formula, symmetry, theory, coefficient of the T-linear term in the electronic heat capacity [mJ/(mol K²)]
HfMnIrSn, F-43m, PBEsol+DMFT, 1.080